First-principles data

Compound  Functional  Remark  Unrelaxed W_sep [J/m²]  Equilibrium interlayer distance d_eq [Å]  Contact work function [eV]  ΔE_vac on adding the sheet [eV]
ML Bi2Te3/AuIn2(111)  r2SCAN+rVV10  -  0.475  2.72  4.20  0.128
ML SnS2/Pd(100)  r2SCAN+rVV10  -  2.034  1.938  5.150  0.154
ML SnS2/V(110)  r2SCAN+rVV10  the sheet didn't stay whole  8.548  1.681  4.999  1.135
ML MoTe2/Ru(11-20)  r2SCAN+rVV10  -  1.86  2.43  4.46  -0.121
monolayer MoSe2 on TiC(100)  r2SCAN+rVV10  -  0.446  3.21  4.63  -0.0633
ML WS2/RuAl(110)  r2SCAN+rVV10  -  1.288  2.396  4.860  -0.219
ML MoS2/Al(100)  r2SCAN+rVV10  -  0.480  2.717  4.399  0.319
ML WS2/Ni(100)  r2SCAN+rVV10  -  1.495  2.03  5.066  -0.434
ML ZrSe2/W(111)  r2SCAN+rVV10  the sheet didn't stay whole  2.20  1.86  4.20  0.884
ML h-BN/Sn(101)  r2SCAN+rVV10  -  0.277  3.55  4.130  -0.370
ML SnSe/Al(100)  r2SCAN+rVV10  -  0.593  2.893  4.354  -0.223